| Formula | Space group | Method | Real part of the dielectric function at 633 nm | Im(ε) at 633 nm |
|---|---|---|---|---|
| Ti5C4O | Immm | r2SCAN | 6.3 | 8.4 |
| Al1 Cr4 Mn1 | P4/mmm | r2SCAN | 9.5 | 19 |
| Pd2 Rh1 Sc3 Sn3 | P-62m | r2SCAN | 13 | 27 |
| Cu1 In2 Se4 | C2/m | r2SCAN+rVV10 | 7.3 | 4.1 |
| C15 ZrV₂ | Fd-3m | r2SCAN | -0.72 | 35 |
| Bi1 Zn1 | P6₃/mmc | r2SCAN+rVV10 | -15 | 21 |
| Ca3Pd2Sn4 | C2/m | r2SCAN | 0.44 | 14 |
| Co3 Sc2 Ta1 | Cmmm | r2SCAN | 12 | 16 |
| Cu2 Ga3 La2 | C2/m | r2SCAN | -2.1 | 21 |
| Ga1 Ni1 Zn1 | Amm2 | r2SCAN | -2.4 | 8.7 |
| Sc1 Zr5 | Cmmm | r2SCAN | -6.1 | 17 |
| Pd1 Rh1 Si2 | Pmc2₁ | r2SCAN | 11 | 15 |
| LaPd2 | Cmcm | r2SCAN | 4.9 | 15 |
| Al4 Cu7 Zn1 | P-1 | r2SCAN | -7.7 | 24 |
| Cu3 F12 La1 Li4 | Im-3 | r2SCAN+U | 2.7 | 0.00 |
| Al1 Ga6 Sc1 | P4/mmm | r2SCAN | -36 | 36 |
| Ag1 Sr1 Zn2 | R3m | r2SCAN | -7.9 | 7.6 |
| Hf5 In6 Zr1 | Immm | r2SCAN | 4.0 | 18 |
| Co1 Zn3 Zr2 | R-3m | r2SCAN | -5.5 | 18 |
| P3 Pt7 Sr2 Ta1 | I-4m2 | r2SCAN | 3.6 | 19 |
| C1 Nb2 Se2 | R-3m | r2SCAN+rVV10 | 10 | 9.2 |
| Li2PtSb | F-43m | r2SCAN | -2.2 | 1.6 |
| SrAu10Ge2 | Fmmm | r2SCAN | -15 | 18 |
| N3 Sc2 Ti1 | I4/mmm | r2SCAN | 3.6 | 1.6 |